First-principles data

CuAu-ordered CuInS2 (P-4m2) / LC-ωPBE / conventional cell volume: 82.61 Å³ / number of atoms in the cell: 4
GdAu2Si2 (gadolinium gold silicide) (I4/mmm) / r²SCAN / volume of the unit cell (10 atoms): 185.4 Å³ / volume per atom: 18.54 Å³
Mn2AlB2 MAB phase (Cmmm) / GGA-PBE / unit cell volume (10 atoms): 90.66 Å³
rock-salt HfN (Fm-3m) / GGA-PBE / volume of the unit cell (8 atoms): 93.24 Å³
SrSe (strontium monoselenide) (P6_3/mmc) / HSE / cell volume: 123.8 Å³ / number of atoms in the cell: 4
LiYS2 (lithium yttrium sulfide) (P-3m1) / WC / unit cell volume: 80.23 Å³ / number of atoms in the cell: 4
PtAs (platinum arsenide) (P6_3/mmc) / r²SCAN / volume of the conventional unit cell (Z = 2): 71.12 Å³
ScInO3 (R3c) / GGA-PBE / volume of the unit cell (hexagonal axes): 378.8 Å³ / number of formula units Z: 6
AuSb (P63/mmc) / LDA / unit-cell volume (4 atoms): 90.66 Å³
Y6NiPdAg4 intermetallic (C2/m) / r²SCAN / unit cell volume (Z = 2): 542.7 Å³
Cs8AuCl3 (C2/m) / r²SCAN+rVV10 / cell volume: 1515 Å³ / number of formula units Z: 2 / volume per atom: 63.11 Å³
Hg2Ta2O7 (Fd-3m) / r²SCAN+rVV10 / unit-cell volume: 1141 Å³ / number of formula units Z: 8
Rb2NaTmCl6 (rubidium sodium thulium chloride) (Fm-3m) / r²SCAN+rVV10 / unit cell volume (40 atoms): 1143 Å³ / volume per atom: 28.57 Å³
Y3Sc2InN6 (Cm) / PET-OMat-S (machine-learned potential) / volume of the conventional unit cell (24 atoms): 321.3 Å³
Ce3Cu4Sn4 intermetallic (Immm) / r²SCAN / unit cell volume: 486.9 Å³ / number of atoms in the cell: 22
ZnAl2Te4 (zinc aluminum telluride) (P-42m) / HSE / cell volume V: 215.4 Å³ / number of atoms in the cell: 7 / volume per atom: 30.78 Å³
hcp cadmium metal / GGA-PBEsol (remark: doubtful: the k-mesh, or the interpolation on it, may be too coarse) / cell volume V: 41.31 Å³ / number of atoms in the cell: 2 / volume per atom: 20.65 Å³
C3Hf4O (Pm-3m) / GGA-PBEsol / unit cell volume: 96.00 Å³ / number of atoms in the cell: 8 / volume per atom: 12.00 Å³
BiPO4 (bismuth(III) phosphate) (Cmcm) / MACE-MPA-0 (machine-learned potential) / conventional cell volume: 332.2 Å³ / number of atoms in the cell: 24 / volume per atom: 13.84 Å³
RuGe2 (P4/mmm) / MACE-MPA-0 (machine-learned potential) / volume of the unit cell (Z = 1): 48.57 Å³
Pd3S (palladium sulfide) (Cmcm) / LDA / cell volume V: 236.0 Å³ / number of atoms in the cell: 16
K2Mn3O4 (potassium manganese oxide) (C2/c) / PBE+U / cell volume V: 590.0 Å³ / number of atoms in the cell: 36 / volume per atom: 16.39 Å³
As3Cs5Ge (Pnma) / HSE / cell volume: 1470 Å³ / number of atoms in the cell: 36 / volume per atom: 40.84 Å³
RuCuAl2 (Cmme) / r²SCAN / unit cell volume (16 atoms): 210.9 Å³ / volume per atom: 13.18 Å³